We ran TM on anatase-type ZrO2 (space group I41/amd) and found that its volume of the conventional unit cell (Z = 4) is 173.2 Å³ and its volume per atom is 14.43 Å³. We ran r2SCAN+rVV10 on tetragonal KH<sub>2</sub>PO<sub>4</sub> (space group I4cm) and found that its unit cell volume is 400.6 Å³ and its number of formula units Z is 4. We ran SCAN on rhombohedral NaGeP (space group R3m) and found that its unit-cell volume (hexagonal axes, 9 atoms) is 192.6 Å³. When CsRbCd2As2 (space group P4mm) is calculated with DFT (PBEsol), the unit cell volume is 178.9 Å³ and the number of formula units Z is 1. When SeO2 (space group P42/mbc) is calculated with DFT (r2SCAN), the volume of the unit cell is 362.9 Å³ and the number of formula units Z is 8. We ran DFT (LDA) on orthorhombic ordered In<sub>0.4</sub>Ga<sub>0.4</sub>Al<sub>0.2</sub>P (space group Imm2) and found that its cell volume V is 433.9 Å³ and its number of atoms in the cell is 20. When CsPbCl3 (space group Cmcm) is calculated with hybrid DFT (HSE06), the volume of the unit cell is 703.0 Å³ and the number of atoms in the cell is 20. We ran optB88-vdW on cubic AlGaZnRu (space group F-43m) and found that its cell volume is 229.8 Å³ and its number of atoms in the cell is 16. When hexagonal Cu<sub>2</sub>La<sub>2</sub>I (space group P6<sub>3</sub>/mmc) is calculated with DFT (PBE), the cell volume V is 280.3 Å³ and the number of formula units Z is 2. When tetragonal Sc<sub>2</sub>TeO<sub>6</sub> (space group P4<sub>2</sub>/mnm) is calculated with DFT (r2SCAN), the conventional cell volume (Z = 2) is 212.4 Å³. When W4MoN5 (space group Cm) is calculated with DFT (PBE), the volume of the unit cell is 207.1 Å³, the number of formula units Z is 2 and the volume per atom is 10.35 Å³. We ran DFT (r2SCAN) on rhombohedral TaScSr<sub>2</sub>O<sub>6</sub> (space group R-3) and found that its conventional cell volume (hexagonal axes) is 393.4 Å³ and its number of atoms in the cell is 30. When PtAg3 (space group Pm-3m) is calculated with MACE-MPA-0 (machine-learned potential), the volume of the conventional unit cell (Z = 1) is 68.91 Å³. We ran DFT (PBEsol) on tetragonal IrRb<sub>2</sub>ClBr<sub>5</sub> (space group I4mm) and found that its cell volume is 535.5 Å³ and its number of atoms in the cell is 18. We ran DFT (r2SCAN) on LaBN2 (space group P21) and found that its unit cell volume is 105.2 Å³ and its number of formula units Z is 2. We ran DFT (r2SCAN) on tetragonal AlBO<sub>3</sub> (space group I-4m2) and found that its conventional cell volume (Z = 2) is 73.40 Å³ and its volume per atom is 7.340 Å³.